DFT results

* C3H12AlN (R3m): r²SCAN+D3(BJ) cell volume (hexagonal axes) 461.0 Å³, number of atoms in the cell 51, volume per atom 9.039 Å³
* TiHfS4 (P-3m1): r²SCAN+D3(BJ) cell volume (6 atoms) 124.7 Å³
* Be2CGe (P63/mmc): PBE cell volume 89.46 Å³, number of atoms in the cell 8
* Sn23Fe6 (Fm-3m): r2SCAN cell volume 2673 Å³, number of atoms in the cell 116
* LaNaSe2 (R-3m): PET-MAD-S 1.6 (machine-learned potential) cell volume (hexagonal axes, 12 atoms) 338.9 Å³
* CaZrO2 (R-3m): r2SCAN cell volume (hexagonal axes, Z = 3) 150.4 Å³
* RaI2Br2 (P1): PBEsol cell volume (10 atoms) 385.4 Å³
* In4N3Cl3 (Cm): PBEsol cell volume (Z = 2) 411.8 Å³